MgGeN₂ [No. 122]
functional: DFT (r2SCAN)
specific isochoric heat capacity cv at T = 298 K: 0.544 kJ/(kg K)

NaC₃H₂O₃N₃·H₂O [No. 2]
functional: r2SCAN+rVV10
specific isochoric heat capacity cv at T = 298 K: 1.03 kJ/(kg K)

CuSO₄ [No. 11]
functional: r2SCAN+rVV10
specific isochoric heat capacity cv at T = 298 K: 0.620 kJ/(kg K)

K₂PbO₃ [No. 36]
functional: DFT (r2SCAN)
specific isochoric heat capacity cv at T = 298 K: 0.393 kJ/(kg K)

parsonsite (Pb₂UO₂(PO₄)₂)
functional: DFT (r2SCAN)
specific isochoric heat capacity cv at T = 298 K: 0.304 kJ/(kg K)

IOF3 [P212121]
functional: r2SCAN+rVV10
specific isochoric heat capacity cv at T = 298 K: 0.507 kJ/(kg K)

Ba₂SrO₃ [No. 71]
functional: DFT (r2SCAN)
specific isochoric heat capacity cv at T = 298 K: 0.338 kJ/(kg K)

K4Mo2O6S2·3H2O [C2/c]
functional: DFT (r2SCAN)
specific isochoric heat capacity cv at T = 298 K: 0.707 kJ/(kg K)

Zn3MnSe4 [I-42m]
functional: DFT (r2SCAN)
specific isochoric heat capacity cv at T = 298 K: 0.334 kJ/(kg K)

hexagonal Gd(OH)₃
functional: DFT (r2SCAN)
specific isochoric heat capacity cv at T = 298 K: 0.533 kJ/(kg K)

In₂Se₃ [No. 12]
functional: r2SCAN+rVV10
specific isochoric heat capacity cv at T = 298 K: 0.258 kJ/(kg K)

Y₂MoO₆ [No. 15]
functional: DFT (r2SCAN)
specific isochoric heat capacity cv at T = 298 K: 0.462 kJ/(kg K)